Calculated properties

Crystal & Symmetry & Method & Remark & Directionally averaged resistivity–mean free path product [10⁻¹⁶ Ω m²] & in-plane ρλ product [10⁻¹⁶ Ω m²] & ρ0λ along c [10⁻¹⁶ Ω m²] & ν_VRH & Longitudinal sound speed in the polycrystalline material [km s⁻¹] & vt (polycrystal) [km s⁻¹] \\
\hline
YAlGa & P-6m2 & DFT-PBEsol & doubtful: it relaxed to a cell whose proportions differ from the given one's by over 8% & 15.98 & 19.25 & 11.93 & 0.206 & 5.538 & 3.368 \\